First-principles data

When orthorhombic Er$_{4}$GaTe$_{3}$ (Cmmm, #65) is calculated with r²SCAN+rVV10, the cell volume V (Z = 2) is 440.6 Å³. When Y8P4TeSe3 (Imm2) is calculated with PET-OMat-S (machine-learned potential), the volume of the conventional unit cell is 776.6 Å³, the number of formula units Z is 2 and the volume per atom is 24.27 Å³. We ran GFN1-xTB (tight binding) on rhombohedral SnGe$_{3}$C$_{4}$ (R$\bar{3}$m, #166) and found that its unit cell volume (hexagonal axes) is 642.3 Å³ and its number of formula units Z is 6. We ran r2SCAN meta-GGA on monoclinic NaLi$_{2}$AlH$_{6}$ (Pc, #7) and found that its volume of the unit cell is 189.6 Å³ and its number of formula units Z is 2. We ran r2SCAN meta-GGA on ZnBe3Mo4N8 (R3m) and found that its cell volume V (hexagonal axes) is 443.0 Å³, its number of atoms in the cell is 48 and its volume per atom is 9.230 Å³. When tetragonal ZrGeSb (P4/nmm, #129) is calculated with r²SCAN+SOC, the unit-cell volume (6 atoms) is 127.2 Å³. We ran r2SCAN meta-GGA on tetragonal La$_{2}$ZrPt$_{4}$Ga$_{3}$ (P$\bar{4}$m2, #115) and found that its volume of the unit cell (Z = 1) is 202.9 Å³. When rhombohedral Pt$_{2}$AgB (R3m, #160) is calculated with PET-OMat-S (machine-learned potential), the cell volume V (hexagonal axes, Z = 3) is 177.0 Å³ and the volume per atom is 14.75 Å³. We ran r²SCAN+rVV10 on orthorhombic Pb$_{7}$Hf$_{3}$O$_{20}$ (Cmmm, #65) and found that its conventional cell volume (60 atoms) is 809.4 Å³ and its volume per atom is 13.49 Å³. When cubic indium germanate (In$_{2}$Ge$_{2}$O$_{7}$) (Fd$\bar{3}$m, #227) is calculated with TM, the unit-cell volume (Z = 8) is 939.0 Å³. When rhombohedral calcium nitride (Ca$_{3}$N$_{2}$) (R$\bar{3}$c, #167) is calculated with HSE06 hybrid DFT, the volume of the unit cell (hexagonal axes) is 542.7 Å³ and the number of formula units Z is 6. When trigonal Sr$_{3}$Sc$_{2}$ZrO$_{9}$ (P$\bar{3}$m1, #164) is calculated with DFT (PBEsol), the cell volume V (15 atoms) is 206.5 Å³. We ran r2SCAN meta-GGA on cubic Hf$_{2}$CoCu (Fm$\bar{3}$m, #225) and found that its unit cell volume is 261.4 Å³ and its number of formula units Z is 4. When orthorhombic Ca$_{3}$Al$_{2}$Sn$_{2}$ (Immm, #71) is calculated with r2SCAN meta-GGA, the cell volume V (14 atoms) is 394.5 Å³. When tetragonal Sr$_{2}$CaZn$_{3}$ (P4/mmm, #123) is calculated with DFT (PBEsol), the unit cell volume (6 atoms) is 158.4 Å³ and the volume per atom is 26.40 Å³. When orthorhombic Zr$_{2}$V$_{2}$FeCo (Amm2, #38) is calculated with r2SCAN meta-GGA, the cell volume (Z = 4) is 373.0 Å³ and the volume per atom is 15.54 Å³.